## TaGa3 (I4/mmm), (112) surface, ending in TaGa3 over TaGa3
r2SCAN meta-GGA results
azimuthally averaged tensile surface stress: 3.7 N/m

## IrPSb (001) surface (P2$_1$/c, monoclinic), top layer Sb, then P
r2SCAN meta-GGA results
azimuthally averaged tensile surface stress: 0.1 N/m